Calculated properties

When valence-band holes in In3AlO6 (R-3) is calculated with r²SCAN + SOC, the peak τ-scaled power factor σS²/τ at 300 K is 19 ×10¹⁰ W/(m K² s), the peak τ-scaled power factor σS²/τ at 600 K is 22 ×10¹⁰ W/(m K² s) and the peak τ-scaled power factor σS²/τ at 900 K is 22 ×10¹⁰ W/(m K² s).
When valence-band holes in MgS (R3m) is calculated with HSE06 + SOC, the peak τ-scaled power factor σS²/τ at 300 K is 13 ×10¹⁰ W/(m K² s) and the peak τ-scaled power factor σS²/τ at 900 K is 54 ×10¹⁰ W/(m K² s).
When CB electrons in Y3O3S (R-3) is calculated with r²SCAN + SOC (remark: The undoped crystal's own electrons and holes change the coefficient by 10 μV/K or more up to 10¹⁸ per cm³ at 900 K, and the second set's often at heavier doping and lower temperature too. Those values hang on the gap, and on giving electrons and holes the same relaxation time. r2SCAN usually makes a gap too narrow. HSE06 gives these bands a gap of 1.39 eV), the peak τ-scaled power factor σS²/τ at 300 K is 6.6 ×10¹⁰ W/(m K² s), the peak τ-scaled power factor σS²/τ at 600 K is 18 ×10¹⁰ W/(m K² s) and the peak τ-scaled power factor σS²/τ at 900 K is 30 ×10¹⁰ W/(m K² s).
We ran HSE06 + SOC on valence-band holes in Ga2TeS2 (I41md) and found that its peak τ-scaled power factor σS²/τ at 300 K is 14 ×10¹⁰ W/(m K² s), its peak τ-scaled power factor σS²/τ at 600 K is 20 ×10¹⁰ W/(m K² s) and its peak τ-scaled power factor σS²/τ at 900 K is 23 ×10¹⁰ W/(m K² s).
We ran HSE06 + SOC on CB electrons in Ge5SeS4 (C2/m) and found that its maximum PF/τ at 300 K with a Seebeck coefficient of at least 100 μV/K in magnitude is 8.0 ×10¹⁰ W/(m K² s) and its maximum PF/τ at 600 K with a Seebeck coefficient of at least 100 μV/K in magnitude is 38 ×10¹⁰ W/(m K² s).
We ran HSE06 + SOC on valence-band holes in CaAg2S2 (P-3m1) and found that its peak τ-scaled power factor σS²/τ at 300 K is 16 ×10¹⁰ W/(m K² s), its peak τ-scaled power factor σS²/τ at 600 K is 42 ×10¹⁰ W/(m K² s) and its peak τ-scaled power factor σS²/τ at 900 K is 70 ×10¹⁰ W/(m K² s).
We ran HSE06 + SOC on holes in cristobalite-type BPO4 (I-4) and found that its peak τ-scaled power factor σS²/τ at 300 K is 38 ×10¹⁰ W/(m K² s), its peak τ-scaled power factor σS²/τ at 600 K is 39 ×10¹⁰ W/(m K² s) and its peak τ-scaled power factor σS²/τ at 900 K is 34 ×10¹⁰ W/(m K² s).
When electrons in AgAuP3 (C2/m) is calculated with r²SCAN + SOC (remark: The undoped crystal's own electrons and holes change the coefficient by 10 μV/K or more up to 10¹⁸ per cm³ at 300 K, up to 10¹⁹ at 600 K and up to 10¹⁹ at 900 K, and the second set's often at heavier doping and lower temperature too. Those values hang on the gap, and on giving electrons and holes the same relaxation time. r2SCAN usually makes a gap too narrow. HSE06 gives these bands a gap of 0.56 eV), the peak τ-scaled power factor σS²/τ at 300 K is 7.2 ×10¹⁰ W/(m K² s), the peak τ-scaled power factor σS²/τ at 600 K is 23 ×10¹⁰ W/(m K² s) and the peak τ-scaled power factor σS²/τ at 900 K is 41 ×10¹⁰ W/(m K² s).
When CB electrons in 1:2 ordered perovskite Ba3MgTa2O9 is calculated with HSE06 + SOC, the peak τ-scaled power factor σS²/τ at 300 K is 11 ×10¹⁰ W/(m K² s), the peak τ-scaled power factor σS²/τ at 600 K is 34 ×10¹⁰ W/(m K² s) and the peak τ-scaled power factor σS²/τ at 900 K is 55 ×10¹⁰ W/(m K² s).
When valence-band holes in Ba4Au2AsP (P2/m) is calculated with r²SCAN + SOC (remark: The undoped crystal's own electrons and holes change the coefficient by 10 μV/K or more up to 10¹⁹ per cm³ at 600 K and up to 10²⁰ at 900 K, and the second set's often at heavier doping and lower temperature too. Those values, of which some even have their sign reversed, hang on the gap, and on giving electrons and holes the same relaxation time. r2SCAN usually makes a gap too narrow. HSE06 gives these bands a gap of 0.93 eV), the peak τ-scaled power factor σS²/τ at 300 K is 9.8 ×10¹⁰ W/(m K² s), the peak τ-scaled power factor σS²/τ at 600 K is 16 ×10¹⁰ W/(m K² s) and the peak τ-scaled power factor σS²/τ at 900 K is 20 ×10¹⁰ W/(m K² s).
When valence-band holes in SrLaMgNbO6 (I-4) is calculated with HSE06 + SOC, the peak τ-scaled power factor σS²/τ at 300 K is 24 ×10¹⁰ W/(m K² s), the peak τ-scaled power factor σS²/τ at 600 K is 37 ×10¹⁰ W/(m K² s) and the peak τ-scaled power factor σS²/τ at 900 K is 41 ×10¹⁰ W/(m K² s).
We ran HSE06 + SOC on valence-band holes in BaPt (P63/mmc) and found that its peak τ-scaled power factor σS²/τ at 300 K is 6.0 ×10¹⁰ W/(m K² s), its peak τ-scaled power factor σS²/τ at 600 K is 14 ×10¹⁰ W/(m K² s) and its peak τ-scaled power factor σS²/τ at 900 K is 16 ×10¹⁰ W/(m K² s).
We ran HSE06 + SOC on CB electrons in BaSe3 (P-421m) and found that its peak τ-scaled power factor σS²/τ at 300 K is 9.7 ×10¹⁰ W/(m K² s), its peak τ-scaled power factor σS²/τ at 600 K is 28 ×10¹⁰ W/(m K² s) and its peak τ-scaled power factor σS²/τ at 900 K is 47 ×10¹⁰ W/(m K² s).
We ran HSE06 + SOC on valence-band holes in LaF3 (Pmmn) and found that its peak τ-scaled power factor σS²/τ at 300 K is 12 ×10¹⁰ W/(m K² s), its peak τ-scaled power factor σS²/τ at 600 K is 27 ×10¹⁰ W/(m K² s) and its peak τ-scaled power factor σS²/τ at 900 K is 36 ×10¹⁰ W/(m K² s).
When valence-band holes in thortveitite (Sc2Si2O7) is calculated with r²SCAN + SOC, the peak τ-scaled power factor σS²/τ at 300 K is 13 ×10¹⁰ W/(m K² s), the peak τ-scaled power factor σS²/τ at 600 K is 23 ×10¹⁰ W/(m K² s) and the peak τ-scaled power factor σS²/τ at 900 K is 25 ×10¹⁰ W/(m K² s).
When valence-band holes in HfS3 (P21/m) is calculated with HSE06 + SOC, the peak τ-scaled power factor σS²/τ at 300 K is 16 ×10¹⁰ W/(m K² s), the peak τ-scaled power factor σS²/τ at 600 K is 34 ×10¹⁰ W/(m K² s) and the peak τ-scaled power factor σS²/τ at 900 K is 53 ×10¹⁰ W/(m K² s).
We ran r²SCAN + SOC on electrons in Ba2WO5 (Pnma) and found that its peak τ-scaled power factor σS²/τ at 300 K is 16 ×10¹⁰ W/(m K² s), its peak τ-scaled power factor σS²/τ at 600 K is 23 ×10¹⁰ W/(m K² s) and its peak τ-scaled power factor σS²/τ at 900 K is 26 ×10¹⁰ W/(m K² s).
When valence-band holes in Bi3ScS6 (P21/m) is calculated with r²SCAN + SOC (remark: The undoped crystal's own electrons and holes change the coefficient by 10 μV/K or more up to 10¹⁹ per cm³ at 900 K, and the second set's often at heavier doping and lower temperature too. Those values hang on the gap, and on giving electrons and holes the same relaxation time. r2SCAN usually makes a gap too narrow. HSE06 gives these bands a gap of 1.07 eV), the peak τ-scaled power factor σS²/τ at 300 K is 4.1 ×10¹⁰ W/(m K² s), the peak τ-scaled power factor σS²/τ at 600 K is 8.2 ×10¹⁰ W/(m K² s) and the peak τ-scaled power factor σS²/τ at 900 K is 13 ×10¹⁰ W/(m K² s).
We ran r²SCAN + SOC on CB electrons in double perovskite Cs2KScCl6 and found that its peak τ-scaled power factor σS²/τ at 300 K is 17 ×10¹⁰ W/(m K² s), its peak τ-scaled power factor σS²/τ at 600 K is 17 ×10¹⁰ W/(m K² s) and its peak τ-scaled power factor σS²/τ at 900 K is 14 ×10¹⁰ W/(m K² s).
We ran r²SCAN + SOC on holes in CuMg2InSe4 (Cm) (remark: The undoped crystal's own electrons and holes change the coefficient by 10 μV/K or more up to 10¹⁸ per cm³ at 300 K, up to 10¹⁹ at 600 K and up to 10²⁰ at 900 K, and the second set's often at heavier doping and lower temperature too. Those values, of which some even have their sign reversed, hang on the gap, and on giving electrons and holes the same relaxation time. r2SCAN usually makes a gap too narrow. HSE06 gives these bands a gap of 1.02 eV) and found that its peak τ-scaled power factor σS²/τ at 300 K is 12 ×10¹⁰ W/(m K² s), its peak τ-scaled power factor σS²/τ at 600 K is 24 ×10¹⁰ W/(m K² s) and its peak τ-scaled power factor σS²/τ at 900 K is 33 ×10¹⁰ W/(m K² s).
When valence-band holes in monoclinic Li2ZrO3 is calculated with HSE06 + SOC, the peak τ-scaled power factor σS²/τ at 300 K is 20 ×10¹⁰ W/(m K² s), the peak τ-scaled power factor σS²/τ at 600 K is 45 ×10¹⁰ W/(m K² s) and the peak τ-scaled power factor σS²/τ at 900 K is 53 ×10¹⁰ W/(m K² s).
We ran HSE06 + SOC on CB electrons in BiSF (Pnma) and found that its peak τ-scaled power factor σS²/τ at 300 K is 13 ×10¹⁰ W/(m K² s), its peak τ-scaled power factor σS²/τ at 600 K is 25 ×10¹⁰ W/(m K² s) and its peak τ-scaled power factor σS²/τ at 900 K is 37 ×10¹⁰ W/(m K² s).
We ran r²SCAN + SOC on valence-band holes in K2Mg5Sn3 (I4/mmm) (remark: The undoped crystal's own electrons and holes change the coefficient by 10 μV/K or more up to 10²¹ per cm³ at 300 K, up to 10²¹ at 600 K and up to 10²¹ at 900 K, and the second set's often at heavier doping and lower temperature too. Those values, of which some even have their sign reversed, hang on the overlap, and on giving electrons and holes the same relaxation time. r2SCAN can close a real gap. HSE06 gives these bands no gap) and found that its peak τ-scaled power factor σS²/τ at 300 K is 2.7 ×10¹⁰ W/(m K² s), its peak τ-scaled power factor σS²/τ at 600 K is 4.3 ×10¹⁰ W/(m K² s) and its peak τ-scaled power factor σS²/τ at 900 K is 4.4 ×10¹⁰ W/(m K² s).
We ran HSE06 hybrid DFT on CB electrons in NaSmS2 (R-3m) and found that its peak τ-scaled power factor σS²/τ at 300 K is 12 ×10¹⁰ W/(m K² s), its peak τ-scaled power factor σS²/τ at 600 K is 32 ×10¹⁰ W/(m K² s) and its peak τ-scaled power factor σS²/τ at 900 K is 59 ×10¹⁰ W/(m K² s).